Calculations on SnPb2GeTe4 (space group #65) with r2SCAN+rVV10 yield a formation energy of -0.28 eV per atom. Calculations on r-BN (space group R3m) (wavelength: 1064) with at 1064 nm, r2SCAN carried to HSE06's gap by Miller's rule yield a phase-matched effective d at 1064 nm in the best direction of 10.93 pm/V, a phase-matched d²/n³ at 1064 nm of 14.51 pm²/V², a powder's d at 1064 nm of 8.29 pm/V and a largest d for like polarisations at 1064 nm of 11.97 pm/V. Calculations on HgGa2GeP4 (space group I-42m) with r²SCAN yield a formation energy of -0.26 eV per atom. With GW (G0W0@PBEsol), we obtain for Co2Zr2AsSb (space group #160) a calculated band gap of 1.30 eV. With PBEsol, we obtain for CdHg2Tl2Te4 (space group #5) a volume of 31.4 Å³ per atom. With r2SCAN with spin-orbit coupling, we obtain for BiPdBa (space group #198) a mean spin splitting at the Fermi level in r2SCAN of 67 meV. With r²SCAN, we obtain for TaHf2YO8 (space group #13) a calculated band gap of 3.91 eV. With LDA, we obtain for L21 AlCu2Sc a bulk modulus of 129 GPa. With derived from HSE06 and from r2SCAN's bands with HSE06's correction to the gap (with spin-orbit coupling), we obtain for HoTlS2 (space group #166) (temperature: 300, carriers: holes, doping: 19) (remark: 4f levels left out) a calculated band gap with spin-orbit coupling of 1.77 eV. With r²SCAN, we obtain for BeScSi (space group #109) a density of 3.00 g/cm³, an energy above competing phases of 20 meV/atom, a cohesive energy of 4.78 eV/atom and a states at Fermi level of 0.40 per eV per atom. With r2SCAN+rVV10, we obtain for Hf2Sb (space group #139) a density of 12.36 g/cm³, a cohesive energy of 5.87 eV/atom and a states at Fermi level of 0.62 per eV per atom. With r2SCAN with independent particles and r2SCAN's gap, where absorption reaches 1 per μm, we obtain for Ca2ZnH6 (space group Fm-3m) a photon energy at which absorption reaches 1 per μm of 2.06 eV. Calculations on SnCa2H2 (space group #139) with r²SCAN yield a net magnetic moment of 0.00 μB per atom. With HSE06, we obtain for NaCsSe (space group #129) a calculated band gap of 3.11 eV. With r2SCAN+U, we obtain for CoLi2IO6 (space group #2) a net magnetic moment of 0.00 μB per atom. Calculations on Fe2HfGe2 (space group #139) with r²SCAN yield a bulk modulus of 147 GPa.